Simulation summary

When CoFeCrO4 (spinel, Fd-3m) is measured, the saturation moment per atom is 0.143 μB (4 K).
Q: What does r2SCAN+U give for CoFeCrO4 [Imma]?
A: The magnetic moment per atom is 0.14 Bohr magnetons per atom.